When Cu6Pd2Sn3Sb (Pmm2) is calculated with MACE-MPA-0 (machine-learned potential), the unit cell volume is 213.6 Å³, the number of atoms in the cell is 12 and the volume per atom is 17.80 Å³.

We ran r2SCAN on YRuVO6 (P21/c) and found that its unit cell volume is 403.2 Å³ and its number of atoms in the cell is 36.

When Rh2O3(II)-type Ga2O3 is calculated with r2SCAN, the unit cell volume is 189.1 Å³ and the number of atoms in the cell is 20.

We ran r2SCAN+U on CoPuO4(OH)2 (P-1) and found that its unit cell volume is 104.9 Å³, its number of formula units Z is 1 and its volume per atom is 10.49 Å³.

We ran MACE-MPA-0 (machine-learned potential) on Pt2GeSi (Pmc21) and found that its unit cell volume is 127.7 Å³ and its number of formula units Z is 2.

We ran r2SCAN on Ca3Mg2In9 (Immm) and found that its unit cell volume is 729.4 Å³ and its number of atoms in the cell is 28.

When Mg2SiGeSe6 (R3) is calculated with PBEsol, the unit cell volume (hexagonal axes) is 647.6 Å³ and the number of atoms in the cell is 30.

When WZrS2Se2 (P3m1) is calculated with rVV10, the unit cell volume is 132.2 Å³ and the number of atoms in the cell is 6.